Computed values

Task: estimate the r2SCAN result for Sr2ScGaO5 (space group Cmc21).
Answer: average Sr Bader charge 1.59 e, average Sc Bader charge 2.03 e, average Ga Bader charge 1.85 e and average O Bader charge -1.41 e

Q: What does r2SCAN give for HgSnF6 (space group R-3)?
A: The average Hg Bader charge is 1.44 e, the average Sn Bader charge is 2.85 e and the average F Bader charge is -0.71 e.

Q: What does r2SCAN give for CrMn4Ga (space group C2/m)?
A: The average Cr Bader charge is 0.18 e, the average Mn Bader charge is 0.10 e and the average Ga Bader charge is -0.57 e.

Task: estimate the r2SCAN result for KCuTiSeS2 (space group P21/m).
Answer: average K Bader charge 0.83 e, average Cu Bader charge 0.38 e, average Ti Bader charge 1.83 e, average Se Bader charge -0.84 e and average S Bader charge -1.10 e

Q: What does r2SCAN+rVV10 give for Cs2Se5 (space group C2/m)?
A: The average Cs Bader charge is 0.79 e and the average Se Bader charge is -0.32 e.

Task: estimate the r2SCAN+rVV10 result for C13H4O2S5 (space group P-1).
Answer: average C Bader charge 0.02 e, average H Bader charge 0.09 e, average O Bader charge -1.15 e and average S Bader charge 0.32 e

Q: What does r2SCAN give for LiSr2La2RuO8 (space group Imm2)?
A: The average Li Bader charge is 0.90 e, the average Sr Bader charge is 1.60 e, the average La Bader charge is 2.10 e, the average Ru Bader charge is 2.02 e and the average O Bader charge is -1.29 e.

Q: What does r2SCAN give for Ta4Al5 (space group I4/mmm)?
A: The average Ta Bader charge is -0.32 e and the average Al Bader charge is 0.26 e.

Task: estimate the r2SCAN result for Sr2ScReO6 (space group P21/c).
Answer: average Sr Bader charge 1.63 e, average Sc Bader charge 2.07 e, average Re Bader charge 2.57 e and average O Bader charge -1.31 e

Task: estimate the r2SCAN result for Y3IrPdAgIn3 (space group P-6).
Answer: average Y Bader charge 1.68 e, average Ir Bader charge -2.08 e, average Pd Bader charge -1.35 e, average Ag Bader charge -0.89 e and average In Bader charge -0.24 e

Task: estimate the r2SCAN+rVV10 result for KTlCuCl3 (space group Cmcm).
Answer: average K Bader charge 0.86 e, average Tl Bader charge 0.69 e, average Cu Bader charge 0.63 e and average Cl Bader charge -0.73 e

Task: estimate the r2SCAN result for NiIr (space group P4/mmm).
Answer: average Ni Bader charge 0.32 e and average Ir Bader charge -0.32 e

Task: estimate the r2SCAN result for NbIrZn (space group Cmcm).
Answer: average Nb Bader charge 1.45 e, average Ir Bader charge -1.61 e and average Zn Bader charge 0.16 e

Q: What does r2SCAN give for TiTa8Nb2 (space group C2/m)?
A: The average Ti Bader charge is 0.99 e, the average Ta Bader charge is -0.15 e and the average Nb Bader charge is 0.11 e.

Task: estimate the r2SCAN result for ScRhZn2 (space group I4/mmm).
Answer: average Sc Bader charge 1.57 e, average Rh Bader charge -1.15 e and average Zn Bader charge -0.21 e

Task: estimate the r2SCAN result for ScMg4Cu5 (space group P4/mmm).
Answer: average Sc Bader charge 1.50 e, average Mg Bader charge 1.55 e and average Cu Bader charge -1.54 e

Task: estimate the r2SCAN result for Na2Ag2ThS4 (space group C2/m).
Answer: average Na Bader charge 0.87 e, average Ag Bader charge 0.29 e, average Th Bader charge 2.32 e and average S Bader charge -1.16 e

Q: What does r2SCAN give for Ti5Rh6Ge (space group P2/m)?
A: The average Ti Bader charge is 1.40 e, the average Rh Bader charge is -1.19 e and the average Ge Bader charge is 0.15 e.

Task: estimate the r2SCAN result for Y3Cr8Al28 (space group C2/m).
Answer: average Y Bader charge 1.58 e, average Cr Bader charge -0.65 e and average Al Bader charge 0.02 e

Task: estimate the r2SCAN result for KTe2O6 (space group C2/m).
Answer: average K Bader charge 0.91 e, average Te Bader charge 3.22 e and average O Bader charge -1.23 e

Q: What does r2SCAN+rVV10 give for K5AuP2 (space group P63/mmc)?
A: The average K Bader charge is 0.73 e, the average Au Bader charge is -0.75 e and the average P Bader charge is -1.45 e.

Task: estimate the r2SCAN result for ordered Mg0.5Zn0.5Ag3 (space group P-6m2).
Answer: average Mg Bader charge 1.57 e, average Ag Bader charge -0.32 e and average Zn Bader charge 0.34 e

Task: estimate the r2SCAN result for Ca7H12I2 (space group P-6).
Answer: average Ca Bader charge 1.50 e, average H Bader charge -0.74 e and average I Bader charge -0.78 e

Q: What does r2SCAN give for Sr2YZrO6 (space group P21/c)?
A: The average Sr Bader charge is 1.61 e, the average Y Bader charge is 2.20 e, the average Zr Bader charge is 2.64 e and the average O Bader charge is -1.35 e.

Task: estimate the r2SCAN result for Hf2Rh2Ag (space group P4/mbm).
Answer: average Hf Bader charge 1.67 e, average Rh Bader charge -1.49 e and average Ag Bader charge -0.37 e

Task: estimate the r2SCAN result for Np2Rh2In (space group P4/mbm).
Answer: average Np Bader charge 1.28 e, average Rh Bader charge -1.18 e and average In Bader charge -0.20 e

Task: estimate the r2SCAN+rVV10 result for TaSbS4 (space group P2/m).
Answer: average Ta Bader charge 2.14 e, average Sb Bader charge 1.41 e and average S Bader charge -0.89 e

Q: What does r2SCAN+rVV10 give for Sr2SbI (space group R-3m)?
A: The average Sr Bader charge is 1.44 e, the average Sb Bader charge is -2.00 e and the average I Bader charge is -0.88 e.

Q: What does r2SCAN+rVV10 give for K4MnAs2S8 (space group P2/c)?
A: The average K Bader charge is 0.83 e, the average Mn Bader charge is 1.29 e, the average As Bader charge is 1.20 e and the average S Bader charge is -0.88 e.

Task: estimate the r2SCAN result for CaRu4As12 (space group Im-3).
Answer: average Ca Bader charge 1.48 e, average Ru Bader charge -0.07 e and average As Bader charge -0.10 e

Q: What does r2SCAN+rVV10 give for NaTlI2 (space group R-3m)?
A: The average Na Bader charge is 0.87 e, the average Tl Bader charge is 0.59 e and the average I Bader charge is -0.73 e.

Task: estimate the r2SCAN result for Mg4PdPt5 (space group Pmmm).
Answer: average Mg Bader charge 1.62 e, average Pd Bader charge -0.05 e and average Pt Bader charge -1.29 e